DFT results

Within HSE06, FeGa2Se4 (P-42m) (remark: without scattering by spins) is found to have an a-axis lattice thermal conductivity at 300 K (BTE, HSE06) of 12.29 W m-1 K-1, a lattice thermal conductivity along the b axis at 300 K from the Boltzmann transport equation with HSE06 of 12.29 W m-1 K-1, a phonon thermal conductivity along c at 300 K from Boltzmann transport calculations with the HSE06 hybrid functional of 8.60 W m-1 K-1, an isotropic average of κ_l at 300 K in the absence of isotopic disorder (HSE06 Boltzmann transport calculation) of 11.44 W m-1 K-1 and a lattice thermal conductivity along the most conductive direction at 300 K from the Boltzmann transport equation with HSE06 of 12.29 W m-1 K-1. Within HSE06, a 2D slab of TaS2 (tantalum disulphide) is found to have a work function Φ of 5.18 eV. Y3Ir7Ga2 (R-3m) was studied in r²SCAN, where its shear elastic modulus equals 90.4 GPa, its Young's modulus E equals 237 GPa, its transverse contraction ratio equals 0.31, its density equals 13.9 g/cm³, its B equals 207 GPa and its universal anisotropy factor A_U equals 0.30. Ba4TeSeS2 (P2/m) was studied in r²SCAN+rVV10, where its pressure derivative of the band gap equals -51.3 meV/GPa, its computed band gap volume deformation potential equals 2.09 eV, its computed logarithmic volume derivative of the minimum direct bandgap equals 2.10 eV and its B equals 40.7 GPa. Within r²SCAN, Zr5In (P-62m) is found to have a number of electrons in occupied 4d states per Zr atom of 3.1, a barycentre of the filled part of the Zr 4d band referenced to the Fermi energy of -1.42 eV, a number of electrons in occupied 5s states per In atom of 1.1, a barycentre of the filled part of the In 5s band referenced to the Fermi energy of -6.20 eV, a number of electrons in occupied 5p states per In atom of 2.4 and a barycentre of the filled part of the In 5p band referenced to the Fermi energy of -2.39 eV. Mg-site Al in MgNiAu6 (P4/mmm) (1 in 4) was studied in PBEsol, where its DOS near E_F (about ±0.4 eV) equals 0.471 states/eV per atom. Ca6Ag2P (P21/c) was studied in r²SCAN, where its electric field gradient V_zz at Ag equals 5.71 ×10²¹ V/m², its EFG asymmetry parameter η at the Ag site equals 0.43, its electric field gradient V_zz at P equals 0.40 ×10²¹ V/m² and its EFG asymmetry parameter η at the P site equals 0.99. Nb3CrAl2C2 (P3m1) was studied in r²SCAN, where its elastic tensor component C33 equals 306.3 GPa, its elastic tensor component C44 equals 148.4 GPa, its polycrystalline Poisson's ratio ν (Hill average) equals 0.234, its polycrystalline longitudinal elastic wave velocity v_l equals 7.490 km/s, its transverse sound velocity v_t of the polycrystalline aggregate equals 4.416 km/s and its Debye temperature derived from elastic moduli equals 609.2 K. Within r²SCAN, Ti2PtAuIn2 (P-6m2) is found to have an ab-plane electron-phonon resistivity at 300 K of 77.59 μΩ-cm, a c-axis electron-phonon resistivity at 300 K of 18.11 μΩ-cm, a total EPC strength λ of 0.571 and an average distance an electron travels between collisions at 300 K of 3.066 nm. Within r²SCAN, the (102) KBiF4 surface (P4/mmm) is found to have a γ_surf of 0.36 J/m2. Within r²SCAN+rVV10, CdIn4As4Se (R3m) is found to have an elastic stiffness constant C11 of 99.2 GPa, an elastic stiffness constant C12 of 41.2 GPa, an elastic stiffness constant C13 of 35.3 GPa, an elastic stiffness constant C33 of 106 GPa, an elastic stiffness constant C44 of 21.5 GPa and an elastic stiffness constant C14 of -8.6 GPa. AgTeSe3 (C2/m) was studied in r²SCAN+rVV10, where its C_abs/V of a small sphere in water (400–700 nm) equals 8.8 μm²/μm³ and its C_abs/V of a small sphere in water (700–1350 nm) equals 1.4 μm²/μm³. Within r²SCAN, ordered PdSn0.5Ge0.5 (Pmc21) is found to have an E_f of -0.43 eV atom⁻¹. Within PBEsol, a neutral As vacancy (site 3 of 6) in In4Al3As6Sb (Cm) (42-atom cell, from the pure elements) (remark: doubtful) is found to have a formation enthalpy of 2.27 eV. Within r²SCAN+U, Rb2KPuBr6 (P21/c) is found to have an energy above the convex hull of 11 meV/atom and a density of 3.96 g/cm³. Within HSE06, the F–Sr complex (F_O–Sr_Hf) in ordered Hf0.5Zr0.5O2 (Pc) (an ordered alloy) (remark: the host may rearrange around F_O–Sr_Hf(+1)) is found to have a spin magnetic moment in the +1 charge state of 0 Bohr magnetons.